Compound & Space group & Method & Result \\
\hline
CsBH4 & F-43m & r2SCAN meta-GGA & conventional cell volume 394.8 Å³; number of atoms in the cell 24; volume per atom 16.45 Å³ \\
VReS4 & P-6m2 & DFT-LDA & conventional cell volume 94.10 Å³; number of atoms in the cell 6 \\
SbF3 & P21/m & r²SCAN+rVV10 & conventional cell volume (Z = 2) 121.8 Å³; volume per atom 15.22 Å³ \\
CaY2Ir2GeSi2 & Cmcm & r2SCAN meta-GGA & conventional cell volume 624.6 Å³; number of formula units Z 4 \\
AgCoTi2F11 & C2/m & PBE+U & conventional cell volume (Z = 2) 410.7 Å³ \\
MgCd2Zn3O6 & R3 & vdW-DF3-opt1 & conventional cell volume (hexagonal axes, 36 atoms) 471.2 Å³ \\
Na2SrAsF & P4/mmm & DFT (PBEsol) & conventional cell volume 104.4 Å³; number of formula units Z 1; volume per atom 20.88 Å³ \\
Cu2Zn3 & R-3m & r²SCAN+SOC & conventional cell volume (hexagonal axes) 190.7 Å³; number of atoms in the cell 15 \\
ZrTi4HfN6 & P3m1 & DFT (PBEsol) & conventional cell volume 120.9 Å³; number of formula units Z 1 \\
ScCo & Pm-3m & PET-OMat-S (machine-learned potential) & conventional cell volume (2 atoms) 30.40 Å³; volume per atom 15.20 Å³ \\
In3P2As & Pmm2 & GFN1-xTB (tight binding) & conventional cell volume (Z = 2) 324.3 Å³ \\
Rh2VSn & I4/mmm & vdW-DF-cx & conventional cell volume 119.0 Å³; number of atoms in the cell 8 \\
monoclinic Ga2S3 & - & PET-OMAD-S+D3(BJ) (machine-learned potential) & conventional cell volume (Z = 4) 404.7 Å³ \\
ZrIn2Al & I-4m2 & r2SCAN meta-GGA & conventional cell volume (8 atoms) 166.3 Å³ \\
CaLaTi2O6 & R32 & MS-PBEl & conventional cell volume (hexagonal axes) 360.4 Å³; number of atoms in the cell 30 \\
Ta2WPt & Ama2 & BEEF-vdW & conventional cell volume (16 atoms) 273.0 Å³ \\
TaTe2 & R-3m & PBE+D3(BJ) & conventional cell volume (hexagonal axes) 232.7 Å³; number of atoms in the cell 9 \\
Ni2Al & Fd-3m & TPSS & conventional cell volume (24 atoms) 285.3 Å³ \\
delafossite LuAgO2 & R-3m & MS2 & conventional cell volume (hexagonal axes, Z = 3) 185.6 Å³; volume per atom 15.47 Å³ \\
SnAu2InBi & P3m1 & r2SCAN meta-GGA & conventional cell volume (10 atoms) 282.0 Å³ \\
CuMg2InSe4 & Cm & r²SCAN+rVV10 & conventional cell volume (Z = 2) 402.1 Å³ \\
HfSe5 & Cmcm & r2SCAN meta-GGA & conventional cell volume (Z = 4) 655.9 Å³ \\
Hg2AsF6 & P321 & r²SCAN+rVV10 & conventional cell volume (Z = 2) 338.6 Å³; volume per atom 18.81 Å³ \\
Mg2Pb3GeSn2S8 & C2/m & PET-MAD-S 1.6 (machine-learned potential) & conventional cell volume 747.1 Å³; number of atoms in the cell 32 \\